Within hybrid DFT (HSE06), rhombohedral NaRb₂TlCl₆ in R3̄ is found to have a calculated E_gap of 3.39 eV.
monoclinic Dy₄Po₃S₄ in C2/m was studied in r2SCAN+rVV10 (remark: 4f levels left out), where its calculated E_gap equals 1.23 eV.